compound & space group & theory & remark & result \\
\hline
Rb2Li2SnO4 & C2/m & r²SCAN & - & cell volume V 244.5 Å³; number of formula units Z 2 \\
ordered HgS0.5Se0.5 & R-3m & PBEsol & - & cell volume V (hexagonal axes, 12 atoms) 260.3 Å³ \\
Ti3Se & I-4 & PBEsol & - & cell volume V 504.6 Å³; number of atoms in the cell 32 \\
NaCaAs & F-43m & r²SCAN & - & cell volume V (12 atoms) 331.0 Å³; volume per atom 27.58 Å³ \\
Mg2Pd3Zn & P4/mmm & MACE-MPA-0 (machine-learned potential) & doubtful: it relaxed to a cell whose proportions differ from the given one's by over 8% & cell volume V (6 atoms) 92.96 Å³; volume per atom 15.49 Å³ \\
La3YLu2Sb3Bi3 & Cm & r²SCAN & - & cell volume V 785.3 Å³; number of atoms in the cell 24; volume per atom 32.72 Å³ \\
SbAs & R3m & LDA & - & cell volume V (hexagonal axes) 147.9 Å³; number of formula units Z 3; volume per atom 24.64 Å³ \\
Ta2AsP & Pc & optB88-vdW & - & cell volume V 135.0 Å³; number of formula units Z 2 \\
antifluorite Li2Te & - & RPBE & - & cell volume V 287.5 Å³; number of atoms in the cell 12 \\
ZrSn3O8 & Cmmm & r²SCAN & - & cell volume V 295.4 Å³; number of atoms in the cell 24 \\
Cu2PtNi & Cmmm & PET-OMat-S (machine-learned potential) & - & cell volume V (8 atoms) 101.3 Å³ \\
Mo2GaC MAX phase & - & PBEsol & - & cell volume V 104.1 Å³; number of atoms in the cell 8; volume per atom 13.01 Å³ \\
RhZn2Ga & P63/mmc & PBEsol & - & cell volume V 119.3 Å³; number of atoms in the cell 8 \\
AlPO4 & P21 & r²SCAN & - & cell volume V (Z = 2) 184.0 Å³; volume per atom 15.33 Å³ \\
anatase HfO2 & I41/amd & SevenNet-0 (machine-learned potential) & - & cell volume V (Z = 4) 170.8 Å³ \\
Cd2Ge3O8 & C2/m & r²SCAN & - & cell volume V 295.4 Å³; number of formula units Z 2 \\